DFT results

Formula, Space group, Functional, Phonon energy ħω below which 50% of the resistivity ρ(77 K) arises [meV]
CaAu2Si2, I4/mmm, PBEsol+SOC, 7.5
Sc5Co4Si10, P4/mbm, DFT-PBEsol, 16
La2Mg4RuAg, Amm2, DFT-r2SCAN, 8.4